DFT results

At the r2SCAN level, cubic ScMgAgAl (#216) shows a unit cell volume of 302.4 Å³ and a number of atoms in the cell of 16.
According to r2SCAN+U, Ca3MnFe2O8 (P21) has a conventional cell volume (Z = 2) of 326.5 Å³ and a volume per atom of 11.66 Å³.
According to r2SCAN, orthorhombic CsKHfO₃ (#63) has a volume of the unit cell of 478.8 Å³ and a number of formula units Z of 4.
At the r2SCAN+rVV10 level, ThC2 (I4/mmm) shows a unit cell volume (Z = 2) of 91.74 Å³.
According to HSE06, orthorhombic La₂Y₄Au₄ZnAgIn₆ (#44) has a cell volume V of 856.5 Å³ and a number of formula units Z of 2.
At the SG4 level, Zr2NiPt (Pmc21) shows a volume of the conventional unit cell (8 atoms) of 140.5 Å³.
At the r2SCAN level, tetragonal Co₄Pt₃ (#139) shows a unit cell volume of 180.3 Å³ and a number of formula units Z of 2.
According to HSE06, rhombohedral Cd₃ZnS₂Te₂ (#160) has a cell volume V (hexagonal axes) of 687.4 Å³ and a number of atoms in the cell of 24.
According to PBEsol, orthorhombic Sc₅AsO₄ (#71) has a unit cell volume (20 atoms) of 253.4 Å³.
According to r2SCAN+rVV10, triclinic C₁₀H₁₂N₂O₇ (#1) has a cell volume V of 270.9 Å³, a number of atoms in the cell of 31 and a volume per atom of 8.740 Å³.
At the PBE+D3 level, tetragonal BaRhN (#123) shows a unit cell volume (3 atoms) of 62.88 Å³.
At the PBE level, monoclinic Ti₃V₃Ge₅ (#12) shows a unit cell volume (Z = 4) of 660.0 Å³ and a volume per atom of 15.00 Å³.
According to MACE-MPA-0 (machine-learned potential), hexagonal BaCdSe₂ (#194) has a unit cell volume of 238.1 Å³, a number of atoms in the cell of 8 and a volume per atom of 29.76 Å³.
According to r2SCAN+rVV10, orthorhombic (NH₄)₂Se₂ (#38) has a cell volume V of 295.0 Å³, a number of atoms in the cell of 24 and a volume per atom of 12.29 Å³.
At the r2SCAN level, monoclinic AgGaSeS (#9) shows a unit cell volume of 369.6 Å³ and a number of formula units Z of 4.
According to r2SCAN+D3, tetragonal Cs₂Hg₆S₇ (#102) has a unit cell volume of 822.9 Å³ and a number of formula units Z of 2.
At the PBE level, cubic Zr₆NiZn (#200) shows a cell volume V (8 atoms) of 161.4 Å³.
At the MACE-MPA-0+D3(BJ) (machine-learned potential) level, triclinic AlIn₃P₂AsSb (#1) shows a volume of the conventional unit cell of 214.2 Å³ and a number of formula units Z of 1.
According to PET-MAD-S 1.6+D3(BJ) (machine-learned potential), β-Ge₃N₄ (#176) has a unit-cell volume (Z = 2) of 171.1 Å³ and a volume per atom of 12.22 Å³.
According to PBE, tetragonal GeMgSeTe (#123) has a volume of the unit cell (4 atoms) of 98.10 Å³ and a volume per atom of 24.53 Å³.
According to PBEsol, YTiPt4Al2 (P-6m2) has a volume of the unit cell of 136.0 Å³ and a number of formula units Z of 1.
According to LDA, rhombohedral CsAlC₂O₆ (#148) has a unit cell volume (hexagonal axes) of 372.9 Å³, a number of formula units Z of 3 and a volume per atom of 12.43 Å³.
According to PBE, Mg2PrFeIn2 (P-62m) has a unit cell volume of 405.9 Å³ and a number of formula units Z of 3.
According to LDA, orthorhombic Cu₂GeSe₃ has a cell volume V of 255.9 Å³ and a number of atoms in the cell of 12.
According to r2SCAN, monoclinic KCaO₃(O₂)₂ (#5) has a unit cell volume (18 atoms) of 273.1 Å³.
At the PBE level, orthorhombic SnGe₂O₆ (#21) shows a unit-cell volume (Z = 2) of 338.0 Å³ and a volume per atom of 18.78 Å³.
According to PET-MAD-S 1.6 (machine-learned potential), HfPdCdZn (Pmmm) has a unit-cell volume (Z = 1) of 70.18 Å³ and a volume per atom of 17.54 Å³.
At the WC level, cubic TaHfW₂ (#225) shows a unit-cell volume (Z = 4) of 276.1 Å³.
At the MACE-MPA-0 (machine-learned potential) level, VFeCo2N (Pmmm) shows a cell volume of 52.34 Å³ and a number of atoms in the cell of 5.
According to PET-MAD-S 1.6 (machine-learned potential), tetragonal TiNbN₂ (#141) has a unit-cell volume (Z = 4) of 162.4 Å³.
At the r2SCAN+rVV10 level, MnTa2Te6 (C2/m) shows a unit cell volume (Z = 2) of 481.0 Å³.
According to optB88-vdW, cubic Li₂AuGa (#216) has a cell volume V of 242.9 Å³ and a number of formula units Z of 4.